DFT results

| Compound | Space group | Method | net magnetisation per formula unit [μ_B] |
|---|---|---|---|
| UNp2O6 | Immm | r2SCAN | 0.00 |